DFT results

Q: What does DFT-PBE give for MoP (space group P-6m2)?
A: The cell volume V (Z = 1) is 29.15 Å³.

Task: estimate the BEEF-vdW result for La2MoWN6 (space group Pm) (remark: doubtful: this method may have relaxed the cell to another structure than the given one).
Answer: unit cell volume 137.6 Å³ and number of formula units Z 1

Q: What does r2SCAN+SOC give for thallium hexachloroplatinate (space group Fm-3m, cubic)?
A: The cell volume (Z = 4) is 951.4 Å³.

Q: What does SOGGA11 give for wurtzite magnesium selenide (space group P63mc, hexagonal)?
A: The conventional cell volume is 109.6 Å³ and the number of formula units Z is 2.